Calculated properties

At the HSE level, tetragonal CdBe4Te5 in #119 (temperature: 300) shows a largest principal value of the lattice thermal conductivity tensor at room temperature (HSE06, phonon BTE) of 15.40 W/m·K, an isotropic average of κ_l at room temperature in the absence of isotopic disorder (HSE06 Boltzmann transport calculation) of 13.51 W/m·K, a 4ph share of the total scattering rate of heat-carrying phonons at room temperature (HSE06 phonon BTE) of 9.2 %, a κ-weighted median phonon MFP (HSE06, BTE, 300 K) of 63.1 nm, a 300 K lattice thermal conductivity (LTC) along a from the Peierls–Boltzmann equation using HSE06 of 15.40 W/m·K and a b-axis lattice thermal conductivity at room temperature (HSE06, phonon BTE) of 15.40 W/m·K.
According to HSE, β-sodium metaaluminate has a largest principal value of the lattice thermal conductivity tensor at room temperature (HSE06, phonon BTE) of 10.13 W/m·K.
At the HSE level, rhombohedral scandium orthoaluminate in #148 shows a largest principal value of the lattice thermal conductivity tensor at room temperature (HSE06, phonon BTE) of 15.55 W/m·K.
According to HSE, CuInSnS4 in Imma has a largest principal value of the lattice thermal conductivity tensor at room temperature (HSE06, phonon BTE) of 2.81 W/m·K.
At the HSE level, monoclinic Cd2Sn2AsP3 in #5 shows a largest principal value of the lattice thermal conductivity tensor at room temperature (HSE06, phonon BTE) of 15.85 W/m·K.
At the HSE level, triclinic dimagnesium diborate shows a largest principal value of the lattice thermal conductivity tensor at room temperature (HSE06, phonon BTE) of 11.17 W/m·K.
At the HSE level, B3 aluminium arsenide shows a largest principal value of the lattice thermal conductivity tensor at room temperature (HSE06, phonon BTE) of 98.08 W/m·K.
At the HSE level, NaInNb(PO4)3 in R-3 (temperature: 300) shows a largest principal value of the lattice thermal conductivity tensor at room temperature (HSE06, phonon BTE) of 1.27 W/m·K, an isotropic average of κ_l at room temperature in the absence of isotopic disorder (HSE06 Boltzmann transport calculation) of 1.17 W/m·K, a 4ph share of the total scattering rate of heat-carrying phonons at room temperature (HSE06 phonon BTE) of 28.5 %, a κ-weighted median phonon MFP (HSE06, BTE, 300 K) of 1.7 nm, a 300 K lattice thermal conductivity (LTC) along a from the Peierls–Boltzmann equation using HSE06 of 1.27 W/m·K and a b-axis lattice thermal conductivity at room temperature (HSE06, phonon BTE) of 1.27 W/m·K.
At the HSE level, rhombohedral Y2Si7O2 in #166 (temperature: 300) shows a largest principal value of the lattice thermal conductivity tensor at room temperature (HSE06, phonon BTE) of 23.85 W/m·K, an isotropic average of κ_l at room temperature in the absence of isotopic disorder (HSE06 Boltzmann transport calculation) of 18.68 W/m·K, a 4ph share of the total scattering rate of heat-carrying phonons at room temperature (HSE06 phonon BTE) of 4.8 %, a κ-weighted median phonon MFP (HSE06, BTE, 300 K) of 39.3 nm, a 300 K lattice thermal conductivity (LTC) along a from the Peierls–Boltzmann equation using HSE06 of 23.85 W/m·K and a b-axis lattice thermal conductivity at room temperature (HSE06, phonon BTE) of 23.85 W/m·K.